{"compound": "monoclinic In2PAs", "space_group": "C2/m", "method": "PBEsol+D3(BJ)", "remark": "doubtful: it includes the strain energy of another functional's geometry", "E_f [eV per atom]": -0.01}
{"compound": "trigonal GeSSe", "space_group": "P-3m1", "method": "OFR2", "remark": "doubtful: it includes the strain energy of another functional's geometry", "E_f [eV per atom]": -0.21}
{"compound": "rhombohedral Ag4Zn", "space_group": "R-3m", "method": "r²SCAN", "E_f [eV per atom]": 0.00}
{"compound": "monoclinic Sc4As2PSe", "space_group": "P2/m", "method": "r²SCAN", "E_f [eV per atom]": -1.72}
{"compound": "Pb2As3O6Cl", "space_group": "Pnma", "method": "r2SCAN+rVV10", "E_f [eV per atom]": -1.40}
{"compound": "monoclinic C4H6O4", "space_group": "P21/c", "method": "SevenNet-0 (machine-learned potential)", "remark": "doubtful: it includes the strain energy of another functional's geometry", "E_f [eV per atom]": -0.63}
{"compound": "Re4Fe2PtCo3", "space_group": "P4mm", "method": "vdW-DF-cx", "remark": "doubtful: it includes the strain energy of another functional's geometry", "E_f [eV per atom]": 0.16}
{"compound": "cubic MgZrRhZn", "space_group": "F-43m", "method": "HSE06", "remark": "doubtful: it includes the strain energy of another functional's geometry", "E_f [eV per atom]": -0.55}
{"compound": "Sr4Fe3MoO12", "space_group": "Im-3m", "method": "r2SCAN+U", "E_f [eV per atom]": -2.44}
{"compound": "monoclinic CsBi4Te6", "space_group": "C2/m", "method": "revPBE+D3", "E_f [eV per atom]": -0.35}
{"compound": "Eu4NiTi3O12", "space_group": "P-1", "method": "r2SCAN+U", "E_f [eV per atom]": -3.25}
{"compound": "CrTiF5", "space_group": "C2/m", "method": "r2SCAN+U", "E_f [eV per atom]": -3.25}